Simulation summary

Crystal; Space group; Method; Remark; Result
CsTlO2; R3m, no. 160; r2SCAN; -; unit-cell volume (hexagonal axes, 12 atoms) 222.1 Å³
TaCuAl; P4/nmm, no. 129; r2SCAN; -; "unit-cell volume (Z = 2) 91.93 Å³; volume per atom 15.32 Å³"
PdAu6Sn; I4/mmm; PBEsol; -; unit-cell volume (Z = 2) 275.1 Å³
BaAlGaTe4; P-42m, no. 111; r2SCAN; -; unit-cell volume (14 atoms) 503.1 Å³
Li2Mg4Hf9N14; P-3m1, no. 164; r2SCAN+rVV10; -; unit-cell volume (Z = 1) 319.0 Å³
CdIn2SiO6; P-6m2, no. 187; PBE+D3(BJ); -; "unit-cell volume 129.7 Å³; number of formula units Z 1"
RbZr2Ir3Pd2Al2As2; P-3m1, no. 164; r2SCAN; -; unit-cell volume (12 atoms) 227.3 Å³
Sc2MoZn; P4/mmm; MACE-MPA-0 (machine-learned potential); -; unit-cell volume (Z = 1) 74.96 Å³
SnSi4Ge5; Cm, no. 8; PBE; -; "unit-cell volume 468.5 Å³; number of formula units Z 2"
PdCd; P4/mmm; r2SCAN+D3(BJ)-ATM; -; unit-cell volume (Z = 1) 33.43 Å³
monoclinic Cu2SnS3; -; r2SCAN+rVV10; -; unit-cell volume (Z = 4) 473.3 Å³
Cu2O; Pn-3m, no. 224; PBE+D4; -; unit-cell volume (Z = 2) 77.47 Å³
CuMoSe3Te; Pm, no. 6; rev-vdW-DF2; -; "unit-cell volume 130.7 Å³; number of atoms in the cell 6"
IrAgCuAl5; P3m1, no. 156; r2SCAN; -; unit-cell volume (Z = 1) 124.4 Å³
WVO4; Cmmm; CHGNet 0.3.0 (machine-learned potential); doubtful: it relaxed to a cell whose proportions differ from the given one's by over 8%; unit-cell volume (12 atoms) 137.6 Å³
3R-AgGaO2; -; r2SCAN+rVV10; -; "unit-cell volume (hexagonal axes) 142.1 Å³; number of atoms in the cell 12"